First-principles data

At the Boltzmann equation in the hybrid HSE06 level, Zn$_{4}$TeS$_{3}$ (R3m, No. 160) shows a proportion of lattice thermal conductivity due to interband phonon tunnelling at 300 K (Boltzmann transport, HSE06) of 2.00 %, a highest-to-lowest directional ratio of lattice thermal conductivity κ$_{l}$ at 300 K obtained by solving the BTE with HSE06 of 1.42, a lattice thermal conductivity along the least conductive direction at 300 K (BTE, HSE06) of 8.29 W/(m K), a mean phonon Γ/ω (HSE06, 300 K) of 2.0 % and an average lattice thermal conductivity at 300 K from the Boltzmann transport equation (HSE06) of 10.61 W/(m K).